Sb4SiSe7S in R3m | PBEsol | absorption edge at α = 10 μm⁻¹: 1.433 eV | reflectivity at 589 nm: 45.00 % | index of refraction n for 589 nm light: 4.816 | k (589 nm): 1.097 | index of refraction n for 193 nm light: 1.187 | k (193 nm): 1.895
intermetallic La3Pt2AgIn3 in P-62m | r²SCAN | imaginary part of the interband dielectric function at 3 eV: 12 | imaginary part of the interband dielectric function at 5 eV: 6.6
Sr3Pd4Ge2 (strontium palladium germanide) in C2/m | r²SCAN | Sr 4d PDOS at EF (states/eV/Sr atom): 0.34 | Pd 4d PDOS at EF (states/eV/Pd atom): 0.26 | Ge 4s PDOS at EF (states/eV/Ge atom): 0.055 | Ge 4p PDOS at EF (states/eV/Ge atom): 0.77
B6P2AsSb3 in P3m1 | optPBE-vdW | volume: 16 Å3/atom
Ra2CrUO6 (radium chromium uranium oxide) in Fm-3m | r2SCAN+U | size of the spin moment per chromium atom with spin-orbit interaction included: 2.50 Bohr magnetons | size of the spin moment per uranium atom with spin-orbit interaction included: 0.82 Bohr magnetons | total ms (with SOC): 2.05 μB per formula unit
LiBaBiS3 in Pnma | r²SCAN | distance to the convex hull: 0.0 meV per atom | atomization energy per atom: 3.87 eV per atom | crystal density: 5.03 g/cm3 | ΔEf with SOC: -1.346 eV per atom
La3NOS2 in C2/m | r²SCAN (remark: without LO-TO splitting) | highest Γ-point phonon frequency: 534 cm-1
C6H10Cu4I4N8S2 in P-1 | r2SCAN+rVV10 | calculated spin-orbit-corrected direct band-gap energy: 1.87 eV
CsScMnI6 (cesium scandium manganese iodide) in P312, +3% biaxial strain in the (0001) plane, other dimensions held | LDA | maximum site-projected spin moment: 4.543 Bohr magnetons
TiNbCP in P-3m1 | r²SCAN | wavelength of the reflectance dip: 390 nm | reflectivity at the dip: 47 %
yttrium tantalate (YTaO4) in P2_1/c, conduction-band electrons | r2SCAN + SOC | S at carrier concentration 1e+18 cm⁻³ and T = 300 K: -535 μV K⁻¹ | S at carrier concentration 1e+19 cm⁻³ and T = 300 K: -339 μV K⁻¹ | S at carrier concentration 1e+20 cm⁻³ and T = 300 K: -161 μV K⁻¹ | S at carrier concentration 1e+21 cm⁻³ and T = 300 K: -30 μV K⁻¹
intermetallic Co3GaAl2 in P4/mmm | r²SCAN | imaginary part of the interband dielectric function at 3 eV: 10 | imaginary part of the interband dielectric function at 5 eV: 8.6
Sn3B2S6 in R-3m | PBEsol | bulk modulus K: 30 GPa
SnMnCu2Te2Se2 in C2 | r2SCAN+rVV10 | distance to the convex hull: 54 meV per atom | atomization energy per atom: 3.55 eV per atom | crystal density: 5.70 g/cm3 | ΔEf with SOC: -0.346 eV per atom
SiCl3 in R-3 | HSE06+D3 | average electron effective mass: 1.63 m_e
monoclinic zirconium oxide, Ti_Zr-V_Zr complex | HSE06 (remark: the host may rearrange around Ti_Zr–v_Zr(-2); Ti_Zr–v_Zr can rearrange into a lower defect) | metastable (2−/1−) charge transition level above the VBM: 1.86 eV | metastable (2−/1−) charge transition level below the CBM: 3.35 eV | metastable (3−/2−) charge transition level above the VBM: 2.32 eV | metastable (3−/2−) charge transition level below the CBM: 2.89 eV